First-principles data

| Crystal | Symmetry | Case | Theory | Result |
|---|---|---|---|---|
| γ-magnesium hydride | - | starting space group Pbcn | DFT (PBEsol) | G_VRH 32.61 GPa; isotropic Young's modulus in the Voigt–Reuss–Hill (VRH) scheme 80.06 GPa; energy difference ΔE vs. the rutile-type polymorph -2.13 meV/atom; ν (Hill average) 0.228; speed of sound (longitudinal, polycrystalline) 7.888 km/s |
| Ru2Sb2Sc | I4/mmm | - | PET-MAD-S 1.6 (machine-learned potential) | G_VRH 27.98 GPa; isotropic Young's modulus in the Voigt–Reuss–Hill (VRH) scheme 78.33 GPa; C11 166.9 GPa; C12 126.3 GPa; C13 91.00 GPa; C33 220.1 GPa |